{"compound": "stannite Ag2CdSnS4", "method": "r²SCAN + SOC", "remark": "The undoped crystal's own electrons and holes change the coefficient by 10 μV/K or more up to 10¹⁸ per cm³ at 600 K and up to 10¹⁹ at 900 K, and the second set's often at heavier doping and lower temperature too. Those values, of which some even have their sign reversed, hang on the gap, and on giving electrons and holes the same relaxation time. r2SCAN usually makes a gap too narrow. HSE06 gives these bands a gap of 1.31 eV", "intrinsic conductivity per unit relaxation time (σ/τ) at T = 600 K [×10¹⁸ per Ω m s]": 0.010, "intrinsic conductivity per unit relaxation time (σ/τ) at T = 900 K [×10¹⁸ per Ω m s]": 0.15}